Simulation summary

r²SCAN+rVV10 predicts that triclinic C$_{16}$H$_{18}$CuN$_{4}$O$_{12}$ [P$\bar{1}$, No. 2] has a unit cell volume (Z = 1) of 444.2 Å³.